Task: estimate the r2SCAN+rVV10 result for monolayer Mo0.75W0.25Te2 stacked on monolayer platinum disulfide.
Answer: Eb 15.9 meV/Å², interlayer spacing 3.61 Å and interfacial dipole -0.153 eV

Q: What does r2SCAN+rVV10 give for monolayer Mo0.75W0.25Te2 stacked on monolayer PtTeS (remark: unreliable, as it has next to no gap)?
A: The Eb is 18.03 meV/Å², the interlayer spacing is 3.444 Å and the interfacial dipole is -0.607 eV.

Task: estimate the r2SCAN+rVV10 result for monolayer In2Se3-tet stacked on monolayer hafnium trisulfide.
Answer: Eb 14.02 meV/Å², interlayer spacing 3.449 Å and interfacial dipole 0.02 eV

Task: estimate the r2SCAN+rVV10 result for monolayer calcium iodide stacked on monolayer WSSe.
Answer: Eb 11.5 meV/Å², interlayer spacing 3.71 Å and interfacial dipole -0.0600 eV